DFT results

- Ni3GeTe2 (P6_3/mmc): PBEsol+DMFT γel 10.002 mJ/(mol K²)
- Fe4IrAl5 (P4/mmm), -1.6% biaxial strain in the (001) plane: PBEsol+DMFT γel 42.77 mJ/(mol K²)
- LuTi3N4 (P6_3/mmc): PBEsol+DMFT γel 8.672 mJ/(mol K²)
- Lu2Ni2In, (100)-oriented slab, about 7 Å thick, with Y for the outermost Lu: PBEsol+DMFT γel 7.715 mJ/(mol K²)
- Co7Pd (P-6m2), -0.5% biaxial strain in the (10-10) plane: PBEsol+DMFT γel 132.32 mJ/(mol K²)
- V3Mn4Si (R-3m): PBEsol+DMFT γel 28.272 mJ/(mol K²)
- Ti3Co5Al2 (P4/mmm), -1.2% biaxial strain in the (001) plane: PBEsol+DMFT γel 42.26 mJ/(mol K²)
- BaMn2C2(100) surface (I4/mmm), 8.9 Å film: PBEsol+DMFT γel 23.750 mJ/(mol K²)
- W2Ru (Cmcm): PBEsol+DMFT γel 6.489 mJ/(mol K²)
- PdNiSb(110) surface (F-43m), 6.2 Å film: PBEsol+DMFT γel 9.159 mJ/(mol K²)
- full-Heusler ScCo2Sn, at 15 GPa: PBEsol+DMFT γel 28.412 mJ/(mol K²)
- ordered Pd4Te0.5Se0.5 (C2): PBEsol+DMFT γel 7.885 mJ/(mol K²)
- Zr3NiO (Cmcm), +0.75% biaxial strain in the (010) plane: PBEsol+DMFT γel 8.925 mJ/(mol K²)
- NdNi2P2 (I4/mmm): PBEsol+DMFT γel 4.490 mJ/(mol K²)
- TiSn3S4Te4 (C2): PBEsol+DMFT γel 8.54 mJ/(mol K²)
- ZrMo2C (P6_3/mmc): PBEsol+DMFT γel 9.104 mJ/(mol K²)